First-principles data

formula & symmetry & theory & result \\
\hline
YNiCu & P-6m2 & r2SCAN & volume of the unit cell (Z = 1) 52.74 Å³; volume per atom 17.58 Å³ \\
tetragonal CdZnCuMgSe4 & I-4, #82 & BEEF-vdW & volume of the unit cell (16 atoms) 412.7 Å³ \\